compound; space group; method; result
tetragonal Sc₄Co; I4/m, no. 87; PET-OMat-S (machine-learned potential); cell volume (Z = 2) 209.9 Å³
monoclinic Sb₃AlN₃As; Pm, no. 6; PET-MAD-S 1.6 (machine-learned potential); cell volume (Z = 1) 154.6 Å³
monoclinic BaSrBi₂O₆; Cm, no. 8; MACE-MPA-0 (machine-learned potential); "cell volume 333.8 Å³; number of atoms in the cell 20"
Rb2W(O2)4; R-3c; r2SCANh; "cell volume (hexagonal axes) 3243 Å³; number of atoms in the cell 198"
monoclinic Sn₄Ge₄TeSSe₆; Pm, no. 6; r²SCAN; "cell volume 422.0 Å³; number of formula units Z 1"
cubic ZrNi₄Sn; F4̄3m, no. 216; MACE-MPA-0 (machine-learned potential); "cell volume (Z = 4) 329.1 Å³; volume per atom 13.71 Å³"
Bi4Te3; R-3m; GFN1-xTB (tight binding); "cell volume (hexagonal axes) 1316 Å³; number of atoms in the cell 42"
orthorhombic NiCu₅Zn₆; Immm, no. 71; r²SCAN; "cell volume 295.0 Å³; number of formula units Z 2; volume per atom 12.29 Å³"
AuAgCl6; P312; MACE-MPA-0 (machine-learned potential); "cell volume 196.1 Å³; number of formula units Z 1"
monoclinic Ti₃V₃C₂N₄; C2/m, no. 12; GFN1-xTB (tight binding); "cell volume (24 atoms) 206.3 Å³; volume per atom 8.597 Å³"
tetragonal LiIrGe₄; I4/mcm, no. 140; r2SCAN+rVV10; cell volume (Z = 4) 374.6 Å³
orthorhombic NbWMoC₃; Amm2, no. 38; PET-MAD-S 1.6 (machine-learned potential); "cell volume 130.4 Å³; number of atoms in the cell 12"
Ba4CaMn2O9; P321; r2SCAN+U; cell volume (Z = 3) 729.1 Å³
monoclinic silver; C2/m, no. 12; GGA-PBE; "cell volume 35.66 Å³; number of atoms in the cell 2"
tetragonal Pb₂CGe; P4̄m2, no. 115; rev-vdW-DF2; cell volume (4 atoms) 106.6 Å³
rhombohedral MgAlInGeO₆; R3, no. 146; GGA-PBEsol; cell volume (hexagonal axes, 30 atoms) 305.1 Å³
orthorhombic AlBNP; Pmm2, no. 25; HISS+SOC; "cell volume 43.66 Å³; number of formula units Z 1"
cubic K₂NaRhF₆; Fm3̄m, no. 225; GGA-PBEsol; cell volume (40 atoms) 581.3 Å³
1T-niobium disulfide; P3̄m1, no. 164; rVV10; cell volume (Z = 1) 59.79 Å³
orthorhombic AgMnCrO₄; Imma, no. 74; r²SCAN; cell volume (28 atoms) 313.3 Å³
cubic K₄HgNp₃O₁₂; Im3̄m, no. 229; r²SCAN; "cell volume 623.2 Å³; number of formula units Z 2; volume per atom 15.58 Å³"
orthorhombic La₂SeS₂; Pnma, no. 62; r²SCAN; cell volume (Z = 4) 525.0 Å³
cubic Co₅In₃; Im3̄m, no. 229; r²SCAN; "cell volume (Z = 2) 226.4 Å³; volume per atom 14.15 Å³"
Hf3ZrSe8; P-1; r2SCAN+D3(BJ); "cell volume 604.8 Å³; number of atoms in the cell 24"
monoclinic InGa₄P₄Sb; Cm, no. 8; GGA-PBEsol; "cell volume 452.2 Å³; number of atoms in the cell 20; volume per atom 22.61 Å³"
hexagonal InYGa; P6̄2m, no. 189; GGA-PBEsol; cell volume (Z = 3) 199.8 Å³
Ni4GeSi; P-6m2; PET-OMat-S (machine-learned potential); "cell volume 68.39 Å³; number of atoms in the cell 6"
trigonal VInSbF₆; P3, no. 143; MACE-MPA-0 (machine-learned potential); "cell volume (9 atoms) 183.0 Å³; volume per atom 20.34 Å³"
rhombohedral CoPtF₆; R3̄, no. 148; HSE; cell volume (hexagonal axes, 24 atoms) 312.7 Å³
orthorhombic Sr₃Co₂O₆; Imm2, no. 44; r2SCAN+U; cell volume (Z = 2) 299.2 Å³
monoclinic K₅LiSc₆Cl₁₂F₁₂; P2₁, no. 4; r²SCAN; "cell volume 1583 Å³; number of formula units Z 2"
tetragonal Pb₂ZrHfO₆; I4mm, no. 107; LAK; cell volume (20 atoms) 296.1 Å³